{"compound": "trigonal Cu2Al3", "space_group": "P-3m1", "system": "(10-10) in-plane biaxial strain of -1.6%", "measured": "unstrained Cu2Al3 (τ3, P-3m1): a = 4.106, c = 5.094 Å", "method": "DFT-r2SCAN", "lattice constant c [Å]": 4.910, "density [g/cm³]": 4.854, "mean distance to the nearest neighbour [Å]": 2.425, "shortest distance from Cu to its first shell of neighbours [Å]": 2.410, "longest distance from Cu to its first shell of neighbours [Å]": 2.916, "strain normal to the (10-10) plane [%]": 1.270}
{"compound": "tetragonal Ag3CuCl4", "space_group": "I-42m", "system": "(100) in-plane biaxial strain of +1.2%", "method": "DFT-HSE06", "lattice constant c [Å]": 11.88, "density [g/cm³]": 4.279, "mean distance to the nearest neighbour [Å]": 2.463, "shortest distance from Ag to its first shell of neighbours [Å]": 2.620, "longest distance from Ag to its first shell of neighbours [Å]": 2.629, "strain normal to the (100) plane [%]": -2.087}
{"compound": "tetragonal ordered Si0.5Ge0.5", "space_group": "P-4m2", "system": "(100) in-plane biaxial strain of +1%", "method": "DFT-HSE06", "lattice constant c [Å]": 11.19, "density [g/cm³]": 3.860, "mean distance to the nearest neighbour [Å]": 2.400, "shortest distance from Ge to its first shell of neighbours [Å]": 2.408, "longest distance from Ge to its first shell of neighbours [Å]": 2.454, "strain normal to the (100) plane [%]": -0.403}
{"compound": "tetragonal Ga2S2Te", "space_group": "I4_1md", "system": "+1% axial strain in the [100] direction", "method": "DFT-HSE06", "lattice constant c [Å]": 10.24, "density [g/cm³]": 4.173}
{"compound": "hexagonal YNiIn", "space_group": "P-62m", "system": "(10-10) in-plane biaxial strain of +3%", "measured": "unstrained YNiIn (Fe2P type, P-62m): a = 7.486, c = 3.784 Å", "method": "DFT-r2SCAN", "lattice constant c [Å]": 3.880, "density [g/cm³]": 7.042, "mean distance to the nearest neighbour [Å]": 2.797, "shortest distance from Y to its first shell of neighbours [Å]": 2.913, "longest distance from Y to its first shell of neighbours [Å]": 3.333, "strain normal to the (10-10) plane [%]": -2.952}
{"compound": "tetragonal ScHfTaO6", "space_group": "P4_2nm", "system": "+4.5% axial strain in the [100] direction", "method": "DFT-r2SCAN", "lattice constant c [Å]": 9.426, "density [g/cm³]": 7.566, "mean distance to the nearest neighbour [Å]": 2.019, "shortest distance from Sc to its first shell of neighbours [Å]": 2.115, "longest distance from Sc to its first shell of neighbours [Å]": 2.128, "mean transverse strain [%]": -1.675}
{"compound": "tetragonal Mn3Pt2", "space_group": "P4/mmm", "system": "+2% axial strain in the [100] direction", "method": "DFT-PBEsol", "remark": "not the ground state; doubtful", "lattice constant c [Å]": 16.96, "density [g/cm³]": 13.43, "mean distance to the nearest neighbour [Å]": 2.609, "shortest distance from Pt to its first shell of neighbours [Å]": 2.647, "longest distance from Pt to its first shell of neighbours [Å]": 2.869, "mean transverse strain [%]": -0.578}
{"compound": "La2NbAsO8", "space_group": "I-4m2", "system": "-1% biaxial strain in the (100) plane", "method": "DFT-r2SCAN", "lattice constant c [Å]": 6.660, "density [g/cm³]": 5.099, "mean distance to the nearest neighbour [Å]": 1.878, "shortest distance from Nb to its first shell of neighbours [Å]": 1.839, "longest distance from Nb to its first shell of neighbours [Å]": 1.841, "strain normal to the (100) plane [%]": 0.633}
{"compound": "MgTe", "space_group": "P4/nmm", "method": "HSE06+D3", "remark": "doubtful: two programs disagree under rev-vdW-DF2", "lattice constant c [Å]": 5.563}
{"compound": "trigonal ordered Sn1.5Si1.5Pb", "space_group": "P3m1", "system": "(10-10) in-plane biaxial strain of +0.5%", "method": "DFT-r2SCAN", "lattice constant c [Å]": 14.59, "density [g/cm³]": 5.770, "mean distance to the nearest neighbour [Å]": 2.646, "shortest distance from Sn to its first shell of neighbours [Å]": 2.610, "longest distance from Sn to its first shell of neighbours [Å]": 2.945, "strain normal to the (10-10) plane [%]": -0.260}